## LaNi2SbO6 (space group P63/m)
PET-OMat, harmonic (on a structure that the potential relaxed and DFT didn't) results
first phononic band gap edge ratio from a machine-learned interatomic potential (upper/lower, 1 when there is no gap): 1
vibrational zero-point energy calculated with a machine learning force field: 61.7 meV atom⁻¹
MLIP vibrational entropy S$_{vib}$ at 298 K: 198 J/(mol K)
harmonic heat capacity at 298 K by a learned potential: 198 J/(mol K)

## BaMg2Ge2O7 (space group Cmcm)
r²SCAN, quasi-harmonic to first order, at constant pressure, with the electrons' part, if any results
r2SCAN-calculated heat capacity Cp at 300 K: 222 J/(mol K)